Computed values

VCu₃O₄ [C2/c] by r2SCAN meta-GGA -> optical dielectric constant entering the Fröhlich polaron model 9.75, static relative permittivity εs entering the polaron model 14.9, mode-averaged longitudinal polar-optical phonon energy 36 meV